We ran PET-OMat-S (machine-learned potential) on monoclinic RuNi$_7$Si$_8$ (Cm, monoclinic) and found that its cell volume V is 396.1 Å³ and its number of formula units Z is 2.
When rhombohedral In$_4$Al$_3$GaAs$_4$Sb$_4$ (R3m, rhombohedral) is calculated with GGA-PBE, the cell volume (hexagonal axes) is 1433 Å³, the number of atoms in the cell is 48 and the volume per atom is 29.85 Å³.
When dolomite-type MgB$_2$SnO$_6$ is calculated with GGA-PBEsol, the unit cell volume (hexagonal axes) is 288.6 Å³ and the number of atoms in the cell is 30.
We ran PET-OMat-S (machine-learned potential) on tetragonal Pd$_9$NiSb$_2$ (P4/mmm, tetragonal) and found that its conventional cell volume is 190.1 Å³ and its number of atoms in the cell is 12.